Computed values

DFT (r2SCAN) predicts that rocksalt ScSe (Fm-3m, no. 225) has a one-dimensional r.m.s. amplitude of vibration of scandium atoms at 0 K of 0.055 angstrom and a one-dimensional r.m.s. amplitude of vibration of selenium atoms at 0 K of 0.041 angstrom. DFT (r2SCAN) predicts that NbVC2 (R-3m, no. 166) has an inverse volume compressibility of 280 GPa. r²SCAN with HSE06 band edges predicts that a Si-on-vanadium substitution in tetragonal scheelite BiVO4 (I4_1/a, no. 88) (remark: further charges may be stable) has an ε(+1/−1) − E_v of 0.37 eV and an E_c − ε(+1/−1) of 2.91 eV. r²SCAN+rVV10 predicts that monoclinic HfZrO4(001) [ferroelectric hafnia (100)] with a KI(100) overlayer has a W_sep of 0.450 J/m2, a minimum atom–atom distance between film and substrate of 2.84 angstrom and an interface dipole barrier of -1.27 eV. DFT (r2SCAN) predicts that V2NiPd (P4/mmm) has a d ln μ/d ln V of the magnetic moment μ of 6.29 and an inverse volume compressibility of 184 GPa. When Kr (solid, Fm-3m) is measured, the band gap is 11.7 eV (20 K, optical absorption). DSH gives Kr (Im-3m, no. 229) a theoretical energy gap of 12.5 eV. r²SCAN+U+rVV10 predicts that KCoBr2F (P21/m) has an energy offset ΔE to the next same-spin valence band of 0.01 eV. r²SCAN with HSE06 band edges predicts that Sn in contact with Ga2AsSb(001) (remark: this method failed a lab check: a barrier's change between two contacts on one III–V crystal; this method failed a lab check: a barrier's change between two nitrides or other such compounds on Si or Ge) has an n-SBH of 0.12 eV and a p-SBH of 0.29 eV. DD-r²SCANH with spin-orbit coupling predicts that BaZr(BO3)2 (R-3c, no. 167) has a DD-r2SCANH minimum direct gap minus fundamental gap of 0.00 eV. DFT (r2SCAN) predicts that a dilute Al solute in W3Fe3N (Fd-3m) (remark: it replaces Fe; with a chemical potential of 0.0 eV for the replaced atom) has a solution energy E_sol (elemental solute reference) of -1.12 eV. DFT (r2SCAN) predicts that Bi3ScTi3O12 (Pc, no. 7) has a m_e* of 2.90 m₀. r²SCAN+rVV10 predicts that Sr2CaAl2As4 (C2/m, no. 12) has a C46 of -1.5 GPa. hybrid DFT (HSE06) gives the (001) surface plane of Ba2La2Co4O11 (Pmmm, no. 47) (terminated by Co2O3 over 2 O, from the bulk band edges) a surface electron affinity of 4.2 eV. r²SCAN+rVV10 gives C18H28Br2 (P-1, no. 2) a theoretical energy gap of 4.2 eV. r²SCAN shifted to the HSE06 gap gives YGeF7 (P2_1, no. 4) a RI (long-wavelength limit) of 1.45, an optical permittivity ε_opt of 2.10, a real part of the complex refractive index at 589 nm of 1.46, a Δn (long-wavelength limit) of 0.016, a birefringence at 589 nm of 0.017 and an Abbe's number of 100. r²SCAN+rVV10 gives C10H12N2O2 (P-1, no. 2) a C24 of 0.1 GPa, a C25 of 0.4 GPa, a C26 of -1.4 GPa, a C34 of 1.2 GPa, a C35 of -4.0 GPa and a C36 of -0.8 GPa. r²SCAN+rVV10 gives CsTbCdTe3 (Cmcm, no. 63) (300 K) a phonon thermal conductivity in the a direction inside one 100 nm grain of 1.2 W/m·K, a b-axis lattice thermal conductivity of a single 100 nm grain of 0.37 W/m·K and a c-axis lattice thermal conductivity of a single 100 nm grain of 0.91 W/m·K. hybrid DFT (HSE06) predicts that a Tm-on-Cd substitution in CdGeAsP (Cc, no. 9) (remark: further charges may be stable; 4f levels left out) has an ε(+1/0) − E_v of 1.03 eV and an E_c − ε(+1/0) of 0.00 eV. r²SCAN+rVV10 with HSE06 band edges predicts that interstitial P in chalcopyrite CdSnP2 (I-42d) has an ε(+1/0) − E_v of 0.91 eV, an E_c − ε(+1/0) of 0.29 eV, an ε(0/−1) − E_v of 1.14 eV and an E_c − ε(0/−1) of 0.06 eV. r²SCAN+U gives LiPbTiF6 (Cc) a volume per atom of 14 Å3/atom. DFT (PBEsol) predicts that MoPd3Si2 (P4/mmm, no. 123) has a bulk modulus B_0 of 209 GPa. DFT (r2SCAN) predicts that Pr2Pd2O7 (Fd-3m, no. 227) has a ΔH_f of -2.0 eV atom⁻¹. r²SCAN+U shifted to the HSE06 gap predicts that CoPtF6 (P-31c) has a direct absorption onset at α = 1 μm⁻¹ of 3.48 eV, a theoretical excess of the optical onset over the energy gap of 0.09 eV, a direct absorption onset at α = 10 μm⁻¹ of 3.67 eV, a linear absorption coefficient (direct transitions, 589 nm) of 0.00 per μm and an ideal solar cell efficiency for a 0.5 μm thick absorber with direct absorption only of 1.3 %. r²SCAN+rVV10 gives CdAs2 (I4_122, no. 98) an avg. Bader charge (Cd) of 0.59 e and an avg. Bader charge (As) of -0.29 e. r²SCAN+rVV10 gives AgCl3 (R-3m, no. 166) a conduction-band density-of-states effective mass of 0.65 m₀, an electron effective density of states (Nc) at 300 K of 1.3e+19 cm⁻³, a spacing of the two lowest CBs of 3.80 eV, an effective mass of holes of 1.4 m₀, a valence-band density-of-states effective mass of 3.1 m₀ and a N_V (300 K) of 1.4e+20 cm⁻³. r²SCAN + SOC predicts that SnSbBS4 (P21) has an undoped Seebeck coefficient α at 900 K (scattering rate ∝ DOS) of -599 μV K⁻¹. r²SCAN+U gives LiVHP2O7 (P-1) a maximum sphere-projected spin moment of 2.27 Bohr magnetons. DFT (r2SCAN) predicts that Cu2O3 (Cmmm, no. 65) has a calculated density of 5.89 g/cc. GW (G0W0@r²SCAN) gives Ca3Co2O6 (C2/c, no. 15) a quasiparticle residue at the top of the valence band of 0.64 and a spectral weight of the quasiparticle peak at the CBM of 0.60. r²SCAN-L gives BaNiF6 (R-3m, no. 166) (under biaxial strain of +4.5% in the (0001) plane, other dimensions fixed) (remark: doubtful) a m_e* of 2.58 m₀. r²SCAN + SOC predicts that PdGeS3 (C2/m, no. 12) (remark: The undoped crystal's own electrons and holes change the coefficient by 10 μV/K or more up to 10¹⁸ per cm³ at 900 K, and the second set's often at heavier doping and lower temperature too. Those values hang on the gap, and on giving electrons and holes the same relaxation time. r2SCAN usually makes a gap too narrow) has a σ/τ at zero doping and T = 900 K of 0.0027 ×10¹⁸ per Ω m s. DD-RSH-CAM gives an In-on-Ta substitution in B-Ta2O5 (remark: further charges may be stable) an E_c − ε(0/−1) of 4.41 eV, an ε(−1/−2) − E_v of 2.24 eV and an E_c − ε(−1/−2) of 3.47 eV.